Calculated properties

DFT (r2SCAN) gives Al and Zr on each other's sites in Zr2Al3 in Fdd2 (charge: 0) a site-exchange energy for two neighboring atoms of 2.78 eV.
DFT (r2SCAN) predicts that Mn and S on each other's sites in MnS2 in Pnnm (charge: 0) (remark: ends as another defect, in which an exchanged atom lies far from the site that it was given) has a site-exchange energy for two neighboring atoms of 1.92 eV.
r2SCAN+rVV10 predicts that S/Sn site exchange in ottemannite Sn2S3 (charge: 0) has a site-exchange energy for two neighboring atoms of 2.91 eV.
DFT (r2SCAN) predicts that Mg/Sn site exchange in normal spinel Mg2SnO4 (charge: 0) has a site-exchange energy for two neighboring atoms of 1.60 eV.
DFT (r2SCAN) predicts that In/V site exchange in InVO4-I (charge: 0) has a site-exchange energy for two neighboring atoms of 2.85 eV.
r2SCAN+rVV10 gives Pt/Sb site exchange in BaPtSb in P-6m2, no. 187 (charge: 0) a site-exchange energy for two neighboring atoms of 1.37 eV.
DFT (r2SCAN) predicts that W/Y site exchange in Y2WO6 in P2_12_12_1, no. 19 (charge: 0) has a site-exchange energy for two neighboring atoms of 2.76 eV.
DFT (r2SCAN) gives Al/Sn site exchange in Ba3Al2Sn2 in Immm, no. 71 (charge: 0) a site-exchange energy for two neighboring atoms of 0.62 eV.
r2SCAN+rVV10 gives As/Sr site exchange in Sr3As4 in Fdd2, no. 43 (charge: 0) (remark: ends as another defect, in which an exchanged atom lies far from the site that it was given) a site-exchange energy for two neighboring atoms of 2.95 eV.
DFT (r2SCAN) predicts that Mg and Si on each other's sites in chalcopyrite MgSiP2 in I-42d (charge: 0) has a site-exchange energy for two neighboring atoms of 2.08 eV.
DFT (r2SCAN) predicts that N/P site exchange in CuPN2 in I-42d, no. 122 (charge: 0) has a site-exchange energy for two neighboring atoms of 7.47 eV.
r2SCAN+rVV10 gives Mg and Zn on each other's sites in MgZnSe2 in I-42d (charge: 0) a site-exchange energy for two neighboring atoms of 0.02 eV.
DFT (r2SCAN) gives Cu/Sr site exchange in Sr2Cu3O5 in Cmmm, no. 65 (charge: 0) (remark: ends as another defect, in which an exchanged atom lies far from the site that it was given) a site-exchange energy for two neighboring atoms of 2.48 eV.
DFT (r2SCAN) gives Ta/Y site exchange in YTaN2 in Pnma, no. 62 (charge: 0) a site-exchange energy for two neighboring atoms of 3.08 eV.